DFT results

DFT-r2SCAN gives CaRu2P2 (I4/mmm) a heat capacity Cv at 50 K of 18.5 J/(mol K), a heat capacity Cv at 100 K of 55.5 J/(mol K), a heat capacity Cv at 200 K of 95.5 J/(mol K), a heat capacity Cv at 298 K of 110.0 J/(mol K), a heat capacity Cv at 600 K of 120.5 J/(mol K) and a heat capacity Cv at 1000 K of 123.5 J/(mol K).
r2SCAN+rVV10 predicts that C3H4LiN7O (P-1) has a heat capacity Cv at 50 K of 32 J/(mol K), a heat capacity Cv at 100 K of 70 J/(mol K), a heat capacity Cv at 200 K of 122 J/(mol K), a heat capacity Cv at 298 K of 166 J/(mol K), a heat capacity Cv at 600 K of 269 J/(mol K) and a heat capacity Cv at 1000 K of 330 J/(mol K).